Reported measurements

(Mo0.6Ru0.4)84B16 (amorphous) by measurement -> Sommerfeld coefficient 3.7 ×10⁻⁴ k_B/K per atom
Zn59Mg29Y12 (icosahedral quasicrystal (Bergman-type)) by measurement -> Sommerfeld coefficient 0.7 ×10⁻⁴ k_B/K per atom